Simulation summary

Calculations on the (111) surface of SnTe (Pm-3m) (ending in half a plane of Sn over Te) with r²SCAN+rVV10 yield a mean tensile surface stress (τ<sub>11</sub> + τ<sub>22</sub>)/2 of 0.7 N/m. Calculations on Rh<sub>2</sub>LaP<sub>2</sub> (I4/mmm) with r²SCAN yield a C<sub>11</sub> of 248 GPa, a C<sub>12</sub> of 107 GPa, a C<sub>13</sub> of 120 GPa, a C<sub>33</sub> of 268 GPa, a C<sub>44</sub> of 77.9 GPa and a C<sub>66</sub> of 71.2 GPa. Calculations on ZnPd<sub>12</sub>Cr<sub>3</sub> (P4/mmm) with r²SCAN yield a shear modulus of elasticity of 55.2 GPa, a tensile modulus of 149 GPa, a Poisson's ratio of 0.35, a density ρ of 10.6 g/cm³, a bulk modulus of 170 GPa and a universal elastic anisotropy (A<sub>U</sub>) of 1.3. With r²SCAN shifted to the HSE06 gap, we obtain for TiBaSiO<sub>5</sub> (C2/c) a refractive index at 589 nm nearly normal to the bc plane of 1.95, a b-axis refractive index at 589 nm of 2.01 and a principal index of refraction at λ = 589 nm with vibration direction 3° from c of 2.18. With SevenNet-0 (machine-learned potential), we obtain for Ti6Al2C (Fm-3m) a volume of 16 Å3/atom. With r²SCAN, we obtain for enstatite (MgSiO<sub>3</sub>) (for T = 600 K) a frequency at which the normalised accumulated lattice thermal conductivity reaches 50% of 96 cm-1 and a frequency at which the normalised accumulated lattice thermal conductivity reaches 90% of 334 cm-1. Calculations on BiNiLa (F-43m) with r²SCAN yield a C<sub>11</sub> of 173 GPa, a C<sub>12</sub> of 28.6 GPa and a C<sub>44</sub> of 26.6 GPa. Calculations on NiAgSe<sub>2</sub> (R-3m) with r²SCAN (remark: metallic, and in good metals electrons carry most of the heat) yield a bulk-to-shear modulus ratio of 3.08, a longitudinal speed of sound of 3.98 km/s, a shear-wave speed c<sub>s</sub> of 1.89 km/s, an average speed of sound of 2.13 km/s, a characteristic Debye temperature Θ of 241 K and a minimum lattice thermal conductivity κ<sub>min</sub> of 0.62 W/mK. Calculations on Fe<sub>2</sub>MnF<sub>6</sub> (P4<sub>2</sub>/mnm) with r²SCAN+U yield a principal component of the electric field gradient at the manganese site of 3.45 ×10²¹ V/m², an EFG asymmetry parameter η at the Mn site of 0.76, a Mn quadrupolar coupling magnitude of 27.5 MHz, a highest-frequency Mn NQR line of 7.57 MHz, a principal component of the electric field gradient at the iron site of 17.2 ×10²¹ V/m² and an EFG asymmetry parameter η at the Fe site of 0.28. Calculations on OsCd<sub>2</sub>Na<sub>3</sub>O<sub>6</sub> (C2/m) with r²SCAN yield an electron band mass of 2.10 m_0. Calculations on LaInSn2 (P4/mmm) with r²SCAN yield a ρ × λ (worst axis) of 13.6 ×10⁻¹⁶ Ω m². Calculations on Ni<sub>2</sub>Ge (P-62m) with HISS+SOC yield a volume of 12 Å3/atom. With r²SCAN+U+rVV10, we obtain for Fe<sub>2</sub>KCl<sub>6</sub> (P-1) a mean atoms-in-molecules (AIM) basin volume for K of 22.3 Å3, a mean atoms-in-molecules (AIM) basin volume for Fe of 11.0 Å3 and a mean atoms-in-molecules (AIM) basin volume for Cl of 30.7 Å3. Calculations on Li<sub>2</sub>AlO<sub>4</sub>B (P2<sub>1</sub>/c) with r²SCAN yield an incompressibility of 75 GPa. Calculations on PuCe<sub>2</sub>N<sub>4</sub> (Pbam) with r²SCAN yield a VB effective density of states at 300 K of 3e+20 cm^-3, an E(VB) − E(VB−1) in the spin channel of the valence-band maximum of 0.00 eV and a ΔE to VB top of opposite spin of 1.01 eV. Calculations on conduction electrons in ZnBaGe (P6<sub>3</sub>/mmc) with HSE06 + SOC yield a maximum S²σ/τ at 300 K of 0.72 ×10¹⁰ W/(m K² s), a maximum S²σ/τ at 600 K of 3.2 ×10¹⁰ W/(m K² s) and a maximum S²σ/τ at 900 K of 6.8 ×10¹⁰ W/(m K² s).